Compound  Symmetry  System  Theory  Remark  Result  experiment
ordered CGe₀.₄Si₀.₆  No. 44  -  SG4  doubtful: it includes the strain energy of another functional's geometry  ΔH_f 0.63 eV per atom  -
Cu₃NiLa₂Ge₄  No. 115  -  r²SCAN  -  unscreened Drude plasma frequency ħω_p 4.33 eV; smallest principal value of unscreened ħω_p 3.36 eV; energy of the lowest plasmon mode 14.64 eV; −ε′/ε″ (633 nm) 0.08; total solar absorptance of an opaque surface 42 %; light transmittance τ_v of a 10 nm layer 29 %  -
ordered GeSe₀.₇₅S₀.₂₅  No. 31  n-type conduction  HSE06 + spin-orbit coupling  -  peak τ-scaled power factor σS²/τ at room temperature 15 ×10¹⁰ W/(m K² s); peak τ-scaled power factor σS²/τ at 600 K 49 ×10¹⁰ W/(m K² s); peak τ-scaled power factor σS²/τ at 900 K 92 ×10¹⁰ W/(m K² s)  -
SnNb(PO4)2  C2/m  -  r²SCAN  -  number of electrons in occupied 3p states per P atom 1.0; phosphorus 3p band centre (filled states only, valence band top at zero) -7.94 eV; number of electrons in occupied 2p states per O atom 5.0; oxygen 2p band centre (filled states only, valence band top at zero) -5.77 eV  -
BeAl2SiN4  I-42m  at 600 K  r²SCAN  -  upper cut-off frequency enclosing 50% of the integrated spectral thermal conductivity κ(ω) for 100 nm grains 231 1/cm; upper cut-off frequency enclosing 90% of the integrated spectral thermal conductivity κ(ω) for 100 nm grains 442 1/cm  -
MoTaB₃  No. 63  -  r²SCAN  -  unscreened Drude plasma frequency ħω_p 5.32 eV; smallest principal value of unscreened ħω_p 3.44 eV; −ε′/ε″ (633 nm) 0.50; total solar absorptance of an opaque surface 33 %; light transmittance τ_v of a 10 nm layer 20 %; width of the hyperbolic region 0.00 eV  -
cubic SrTiO₃(110) (distorted by relaxation) on tetragonal RuO₂(100)  -  -  r²SCAN+rVV10  this method missed its lab check  bulk high-frequency dielectric constant of the film material along the film normal 5.65  -
wurtzite aluminum nitride  -  oxygen at the nitrogen position adjacent to calcium at the aluminum position (O(N)–Ca(Al))  PBE0  -  (+1/0) CTL above the VBM 0.89 eV  -
TaTiHf₂N  No. 123  -  r²SCAN  -  L* 78; CIELAB red-green coordinate a* -2; CIELAB b* 5; CIELAB chroma C* 5  -
RhPd5Pt4  C2/m  -  r²SCAN  -  D(E_F) 1.36 per eV per atom  -
CuNi₆Ta  No. 187  -  PET-OMat-S (machine-learned potential)  -  single-crystal elastic constant C44 65.07 GPa; Poisson's ratio (Hill) 0.330; polycrystalline longitudinal sound velocity 5.335 km s⁻¹; v_t (polycrystal) 2.687 km s⁻¹; θ_D from elastic constants 395.6 K  -
orthorhombic KO(010) on cubic MgO(100)  -  -  r²SCAN+rVV10  -  work of separation 0.384 J/m2; minimum interfacial distance 2.30 Å; dipole-induced potential shift at the interface -1.53 eV  -
LaH(CN₂)  No. 11  -  HSE06  -  calculated band gap 4.13 eV  -
CoZrAs  No. 62  -  r²SCAN  -  average Bader volume of Zr 13.7 Å³; average Bader volume of Co 12.8 Å³; average Bader volume of As 18.7 Å³  -
Ag₃BO₃ (silver orthoborate)  No. 167  oxygen vacancy (V(O))  DD-RSH-CAM  further charges may be stable  (+2/+1) CTL above the VBM 1.61 eV; (+2/+1) CTL below the CBM 1.32 eV; (+1/0) CTL above the VBM 1.76 eV; (+1/0) CTL below the CBM 1.17 eV  -
Al₂Zn₃Ca  No. 63  -  r²SCAN  -  ΔH_f -0.22 eV per atom  -
SrKRbCl₄  No. 107  -  r²SCAN+rVV10  -  energy above the hull (EAH) 115 meV atom⁻¹; cohesive energy 3.74 eV per atom; volumetric mass density 2.35 g/cm3  -
Fe4CoGa5  P4/mmm  -  PBEsol  -  ΔH_f -0.19 eV per atom  -
NbTaSnO₆  No. 8  under biaxial strain of -1% in the (001) plane  SevenNet-l3i5 (machine-learned potential)  -  lowest optical phonon frequency at Γ (imaginary shown as negative) -63.76 1/cm  -
HfSr₂S₄  No. 11  -  r²SCAN+rVV10  -  energy above the hull (EAH) 142 meV atom⁻¹; cohesive energy 5.35 eV per atom; volumetric mass density 4.24 g/cm3; formation energy per atom including spin-orbit coupling -2.085 eV per atom  -
TiLa₃Se₆  No. 36  -  r²SCAN+rVV10  -  electron mass parallel to the c-axis 1.9 m0; electron effective mass m_e* along the b direction 6.4 m0; effective electron mass in the a direction 7.9 m0  -
SnPd₅  No. 67  -  r²SCAN  -  modulus of rigidity 47.6 GPa; E-modulus 131 GPa; Poisson's ratio 0.37; volumetric mass density 11.5 g/cm3; K 173 GPa; elastic anisotropy index Aᵁ 1.4  -
NiCo₇B₈  No. 6  neutral boron vacancy (V(B)) (site 3 of 8), 32-site supercell, all Δμ = 0 relative to the elemental phases  PBEsol  -  E_form 1.26 eV  -
Na₄SnS₄ (sodium tetrathiostannate)  No. 114  -  HSE06  -  calculated band gap 3.20 eV  Na4SnS4 (tetragonal, second modification): band gap 3.25 eV